Simulation summary

Calculations on electrons in SmBi2O4I (P4/mmm) with DFT-HSE06 yield a Seebeck coefficient at 900 K (doping 1e+18 per cm³) of -464 μV/K, a Seebeck coefficient at 900 K (doping 1e+19 per cm³) of -270 μV/K and a Seebeck coefficient at 900 K (doping 1e+20 per cm³) of -107 μV/K.
Calculations on electrons in InSe3 (P1) with HSE06+SOC yield a Seebeck coefficient at 900 K (doping 1e+18 per cm³) of -607 μV/K, a Seebeck coefficient at 900 K (doping 1e+19 per cm³) of -411 μV/K, a Seebeck coefficient at 900 K (doping 1e+20 per cm³) of -221 μV/K and a Seebeck coefficient at 900 K (doping 1e+21 per cm³) of -67 μV/K.
With DFT-r2SCAN, we obtain for Fe7Ni5 (Cmmm) a largest atomic moment of 3.02 μB, a magnetisation of 2.03 T, a size of the spin polarisation at Fermi level of 60 % and a lead of parallel spins over the best other order of 45 meV per magnetic atom.
Calculations on Sr2GaTaO6 (001) (I4/m) (GaTaO4 termination above Sr2O2, from the bulk band edges) with DFT-r2SCAN yield a surface ionization energy of 6.48 eV.
Calculations on CsB2PO6 (C2/c) with DFT-r2SCAN yield a density of 3.26 g/cm³, an energy above competing phases of 13 meV/atom and a cohesive energy of 5.86 eV/atom.
With vdW-DF3-opt2, we obtain for LiH (Fm-3m) a formation energy of -0.49 eV per atom. Experiment gives it a formation enthalpy of -91 kJ/mol (NaCl type, 298 K).
With DFT-r2SCAN, we obtain for PbW2O8 (11-3) (P2/c) a surface energy of 0.61 J/m².
Calculations on rhombohedral GaF3 (01-12) on an orthorhombic TcP3 (100) substrate with r2SCAN+rVV10 with HSE06 band edges yield a valence offset (film less substrate) of -5.35 eV and a conduction offset (film less substrate) of 1.46 eV.